At the revTPSS level, CaIn3 (space group Pm-3m) shows a net spin moment of 0.00 μ_B/atom.
At the r2SCAN+U+rVV10 level, TlMnCrI6 (space group P312) shows a net spin moment of 0.89 μ_B/atom.
According to r2SCAN meta-GGA, LaNi4Pt (space group Cmmm) has a net spin moment of 0.29 μ_B/atom.
According to HSE06 hybrid DFT, LaTa3O9 (space group Pnma) has a net spin moment of 0.00 μ_B/atom.